r²SCAN+rVV10 predicts that orthorhombic Cu3Hg2I7 (C2221, no. 20) has a total magnetic moment per formula unit of 0.00 μB.
r²SCAN+rVV10 predicts that tetragonal MgHgCd2Se4 (I-42m, no. 121) has a total magnetic moment per formula unit of 0.00 μB.
rVV10 predicts that ZnCu3O4 (Pmm2) has a total magnetic moment per formula unit of 0.36 μB.
HSE06 gives rocksalt-derived Mg2NbN3 (C2/m, no. 12) a total magnetic moment per formula unit of 0.00 μB.
r2SCAN gives Zn2Be11S12 (C2) a total magnetic moment per formula unit of 0.00 μB.
r2SCAN predicts that tetragonal LaMnCuGe2 (P4/nmm, no. 129) has a total magnetic moment per formula unit of 0.00 μB.
r2SCAN gives hexagonal TiNi7 (P-6m2, no. 187) a total magnetic moment per formula unit of 2.4 μB.
SOGGA gives cubic NbCuCo4 (F-43m, no. 216) a total magnetic moment per formula unit of 2.75 μB.
r2SCAN predicts that cubic MnNi6Al (Fm-3m, no. 225) has a total magnetic moment per formula unit of 6.29 μB.
r2SCAN gives tetragonal Ca2Nd2TeSe3 (I4/mmm, no. 139) (remark: 4f moments left out) a total magnetic moment per formula unit of 0.00 μB.
MS2 gives orthorhombic HfVSe4 (Cmmm, no. 65) (remark: another spin order may be lower) a total magnetic moment per formula unit of 1.12 μB.
r²SCAN+rVV10 predicts that tetragonal SrBe2P2 (I4/mmm, no. 139) has a total magnetic moment per formula unit of 0.00 μB.
r2SCAN predicts that tetragonal Ni3Fe (I4/mmm, no. 139) has a total magnetic moment per formula unit of 5.08 μB.
OFR2 predicts that hexagonal CrGa2 (P6/mmm, no. 191) (remark: other calculations of this phase find no net moment) has a total magnetic moment per formula unit of 2.97 μB.
r²SCAN+rVV10 predicts that Hg2InTaO6 (R-3) has a total magnetic moment per formula unit of 0.00 μB.
r²SCAN+U predicts that trigonal Na3CoAl2O6 (P-3m1, no. 164) has a total magnetic moment per formula unit of 0.00 μB.
HSE06 predicts that NiMn (R-3m) (remark: another spin order may be lower) has a total magnetic moment per formula unit of 4.84 μB.
r2SCAN predicts that triclinic YHfNbO6 (P-1, no. 2) has a total magnetic moment per formula unit of 0.00 μB.
r2SCAN predicts that rhombohedral FeIr2Cu (R-3m, no. 166) has a total magnetic moment per formula unit of 0.00 μB.
PBE gives Ca2VCl6 (R-3) a total magnetic moment per formula unit of 3.00 μB.
r²SCAN+U gives monoclinic Hg2WO4 (C2/c, no. 15) a total magnetic moment per formula unit of 0.00 μB.
r2SCAN predicts that tetragonal Sc3Rh2Pt7 (P4/mmm, no. 123) has a total magnetic moment per formula unit of 0.00 μB.
PBEsol+SOC gives monoclinic Gd3Na2InS6 (C2/m, no. 12) (remark: another spin order may be lower) a total magnetic moment per formula unit of 20.86 μB.
r²SCAN+rVV10 gives tetragonal BaIrGa3 (I4mm, no. 107) a total magnetic moment per formula unit of 0.00 μB.